First-principles data

Mn4SiO4(TeO3)Cl2 (P2_1/m) by r²SCAN+U+rVV10 → elastic stiffness constant C46 0.9 GPa
Sm4Fe3B6 (C2/m) by r2SCAN → elastic stiffness constant C44 6.1 GPa, elastic stiffness constant C55 22.7 GPa, elastic stiffness constant C66 115 GPa, elastic stiffness constant C15 -15.9 GPa, elastic stiffness constant C25 -1.0 GPa, elastic stiffness constant C35 20.2 GPa
C15H9BrN2O (P-1) by r²SCAN+rVV10 → elastic stiffness constant C45 5.5 GPa, elastic stiffness constant C46 4.4 GPa, elastic stiffness constant C56 4.6 GPa
La2Co2Al2C (C2/m) by r2SCAN → elastic stiffness constant C46 4.8 GPa
InGa3O6 (P-1) by r2SCAN → elastic stiffness constant C45 0.7 GPa, elastic stiffness constant C46 0.8 GPa, elastic stiffness constant C56 -11.2 GPa
chromium tetraphosphide (CrP4) (C2/c) by r2SCAN → elastic stiffness constant C11 299 GPa, elastic stiffness constant C12 72.4 GPa, elastic stiffness constant C13 24.2 GPa, elastic stiffness constant C22 256 GPa, elastic stiffness constant C23 -6.9 GPa, elastic stiffness constant C33 200 GPa
K3Al2(PO4)3 (Pna2_1) by r2SCAN → elastic stiffness constant C44 20.0 GPa, elastic stiffness constant C55 26.9 GPa, elastic stiffness constant C66 20.8 GPa
BaAg2VSeS3 (P1) by r2SCAN → elastic stiffness constant C11 60.2 GPa, elastic stiffness constant C12 32.7 GPa, elastic stiffness constant C13 30.9 GPa, elastic stiffness constant C22 52.7 GPa, elastic stiffness constant C23 22.4 GPa, elastic stiffness constant C33 63.7 GPa
Sc2HfSe4 (Cmmm) by r2SCAN → elastic stiffness constant C44 36.6 GPa, elastic stiffness constant C55 59.9 GPa, elastic stiffness constant C66 34.2 GPa
Y2Au6Al (P-3m1) by r2SCAN → elastic stiffness constant C11 137 GPa, elastic stiffness constant C12 87.2 GPa, elastic stiffness constant C13 114 GPa, elastic stiffness constant C33 133 GPa, elastic stiffness constant C44 27.6 GPa, elastic stiffness constant C14 10.7 GPa
Ag3SbS4 (Pmn21) by r2SCAN → elastic stiffness constant C44 10.1 GPa, elastic stiffness constant C55 10.8 GPa, elastic stiffness constant C66 9.9 GPa
Sr2RhSbO6 (P2_1/c) by r2SCAN → elastic stiffness constant C11 255 GPa, elastic stiffness constant C12 134 GPa, elastic stiffness constant C13 127 GPa, elastic stiffness constant C22 250 GPa, elastic stiffness constant C23 91.9 GPa, elastic stiffness constant C33 287 GPa
WPt2Au (P4/mmm) by r2SCAN → elastic stiffness constant C11 394 GPa, elastic stiffness constant C12 144 GPa, elastic stiffness constant C13 180 GPa, elastic stiffness constant C33 303 GPa, elastic stiffness constant C44 64.1 GPa, elastic stiffness constant C66 68.6 GPa
Ba2RhSn6 (P-3m1) by r2SCAN → elastic stiffness constant C11 61.6 GPa, elastic stiffness constant C12 16.8 GPa, elastic stiffness constant C13 26.6 GPa, elastic stiffness constant C33 96.6 GPa, elastic stiffness constant C44 27.9 GPa, elastic stiffness constant C14 0.7 GPa
TaPt6Zn (P4/mmm) by r2SCAN → elastic stiffness constant C11 353 GPa, elastic stiffness constant C12 197 GPa, elastic stiffness constant C13 210 GPa, elastic stiffness constant C33 343 GPa, elastic stiffness constant C44 119 GPa, elastic stiffness constant C66 118 GPa
LaCoAl5 (P4/mmm) by r2SCAN → elastic stiffness constant C11 187 GPa, elastic stiffness constant C12 41.2 GPa, elastic stiffness constant C13 36.0 GPa, elastic stiffness constant C33 195 GPa, elastic stiffness constant C44 61.6 GPa, elastic stiffness constant C66 67.7 GPa
BaLaAuTe3 (Cmcm) by r²SCAN+rVV10 → elastic stiffness constant C44 4.5 GPa, elastic stiffness constant C55 20.5 GPa, elastic stiffness constant C66 28.3 GPa
YRhGa4Al (P4/mmm) by r2SCAN → elastic stiffness constant C11 185 GPa, elastic stiffness constant C12 33.3 GPa, elastic stiffness constant C13 65.7 GPa, elastic stiffness constant C33 185 GPa, elastic stiffness constant C44 60.3 GPa, elastic stiffness constant C66 41.6 GPa
Sr3Bi2Te2S4 (R-3m) by r²SCAN+rVV10 → elastic stiffness constant C11 85.4 GPa, elastic stiffness constant C12 22.8 GPa, elastic stiffness constant C13 22.7 GPa, elastic stiffness constant C33 47.1 GPa, elastic stiffness constant C44 22.4 GPa, elastic stiffness constant C14 -9.2 GPa
Zr2TiTe4 (C2/m) by r²SCAN+rVV10 → elastic stiffness constant C46 15.2 GPa
NaSbP2S6 (P2_1) by r2SCAN → elastic stiffness constant C46 1.6 GPa
C14H16N2O2S (P-1) by r²SCAN+rVV10 → elastic stiffness constant C45 -0.7 GPa, elastic stiffness constant C46 1.9 GPa, elastic stiffness constant C56 1.3 GPa
NaRhGeO4 (Imma) by r2SCAN → elastic stiffness constant C11 252 GPa, elastic stiffness constant C12 83.4 GPa, elastic stiffness constant C13 103 GPa, elastic stiffness constant C22 265 GPa, elastic stiffness constant C23 157 GPa, elastic stiffness constant C33 208 GPa
LaFeAl4 (Pmma) by r2SCAN → elastic stiffness constant C11 148 GPa, elastic stiffness constant C12 57.4 GPa, elastic stiffness constant C13 32.9 GPa, elastic stiffness constant C22 150 GPa, elastic stiffness constant C23 52.9 GPa, elastic stiffness constant C33 139 GPa